Q: What does DFT-r2SCAN give for Li2EuGeSeS3 (space group Cm)?
A: The E_above_hull is 4 meV per atom, the cohesive energy of the solid is 3.95 eV per atom and the ρ is 4.02 g/cc.

Q: What does DFT-r2SCAN give for Zr2Rh4Ir2B (space group I4/mmm, no. 139)?
A: The color coordinate L* is 76, the CIELAB red-green coordinate a* is 4, the b* coordinate in CIELAB colour space is -6 and the C* (CIELAB color) is 7.

Q: What does r²SCAN+rVV10 give for Rb2ThPuSe4 (space group P2/m, no. 10)?
A: The magnitude of the Pu spin magnetic moment with spin-orbit coupling is 5.01 Bohr magnetons.

Task: estimate the r²SCAN+rVV10 result for CsKCa2Sb2 (space group P4mm, no. 99).
Answer: rms vibrational amplitude of cesium in the c direction at 298 K 0.147 Å, rms vibrational amplitude of cesium in a direction perpendicular to c at 298 K 0.180 Å, rms vibrational amplitude of potassium in the c direction at 298 K 0.182 Å, rms vibrational amplitude of potassium in a direction perpendicular to c at 298 K 0.247 Å, rms vibrational amplitude of calcium in the c direction at 298 K 0.149 Å and rms vibrational amplitude of calcium in a direction perpendicular to c at 298 K 0.118 Å

Q: What does DFT-r2SCAN give for KAsF6 (space group R-3, no. 148)?
A: The energy gain upon hole self-trapping is 1.57 eV and the self-trapped hole (STH) level above E_v is 4.19 eV.

Task: estimate the DFT-r2SCAN result for La2MnPd3P4 (space group P-4m2, no. 115) (remark: not the ground state).
Answer: cell volume per atom 18.2 Å³ per atom

Q: What does r²SCAN+rVV10 shifted to the HSE06 gap give for La2YIn3Te6 (space group C2/m)?
A: The theoretical absorption onset relative to the band gap is 1.35 eV, the optical absorption edge at 10 μm⁻¹ (direct transitions only) is 2.42 eV, the direct optical absorption coefficient α at λ = 589 nm is 5.6 per μm and the ideal solar cell efficiency for a 0.5 μm thick absorber with direct absorption only is 3.3 %.

Q: What does DFT-r2SCAN give for PdAu4In2(221) surface (space group Cmmm, no. 65) (PdAu4In2 termination above PdAu4In2)?
A: The outward relaxation of surface In atoms relative to the slab center is 0.14 Å, the outward relaxation of surface Au atoms relative to the slab center is 0.04 Å and the outward relaxation of surface Pd atoms relative to the slab center is -0.17 Å.